Q: What does r2SCAN, harmonic, at constant volume give for cubic Lu15Co16Ni17 in F-43m, no. 216?
A: The harmonic heat capacity at 298 K by r2SCAN is 1138 J/(mol K).

Task: estimate the r2SCAN+rVV10, harmonic, at constant volume result for cubic Ga3Te4 in P-43m, no. 215.
Answer: harmonic heat capacity at 298 K by r2SCAN 169.4 J/(mol K)

Task: estimate the r2SCAN, harmonic, at constant volume result for orthorhombic KI3 in Pnma, no. 62 (element: K).
Answer: harmonic heat capacity at 298 K by r2SCAN 98.8 J/(mol K)

Q: What does r2SCAN, harmonic, at constant volume give for tetragonal TaP in I4_1md, no. 109?
A: The harmonic heat capacity at 298 K by r2SCAN is 43.2 J/(mol K).

Task: estimate the r2SCAN, harmonic, at constant volume result for Mg2VO4 in Cm.
Answer: harmonic heat capacity at 298 K by r2SCAN 128.1 J/(mol K)

Q: What does r2SCAN, harmonic, at constant volume give for monoclinic In2Zr3Te6 in C2/m, no. 12 (element: In)?
A: The harmonic heat capacity at 298 K by r2SCAN is 268 J/(mol K).

Task: estimate the r2SCAN, harmonic, at constant volume result for Zr6Ni16Al7 in Fm-3m.
Answer: harmonic heat capacity at 298 K by r2SCAN 655 J/(mol K)

Q: What does r2SCAN, harmonic, at constant volume give for hexagonal Fe3GaGe2 in P6/mmm, no. 191?
A: The harmonic heat capacity at 298 K by r2SCAN is 137.4 J/(mol K).

Task: estimate the r2SCAN, harmonic, at constant volume result for BaCd in Pm-3m.
Answer: harmonic heat capacity at 298 K by r2SCAN 49.6 J/(mol K)

Q: What does r2SCAN, harmonic, at constant volume give for AcNi2 in Fd-3m?
A: The harmonic heat capacity at 298 K by r2SCAN is 72.6 J/(mol K).

Q: What does r2SCAN, harmonic, at constant volume give for hexagonal Hf2GaC in P6_3/mmc, no. 194 (element: Ga)?
A: The harmonic heat capacity at 298 K by r2SCAN is 85.2 J/(mol K).

Q: What does r2SCAN, harmonic, at constant volume give for orthorhombic LaTi3NbN5 in Pmmn, no. 59?
A: The harmonic heat capacity at 298 K by r2SCAN is 194 J/(mol K).